DFT results

When SrCdSbF (P4/nmm) is calculated with SevenNet-l3i5 (machine-learned potential), the unit cell volume is 196.3 Å³, the number of formula units Z is 2 and the volume per atom is 24.53 Å³.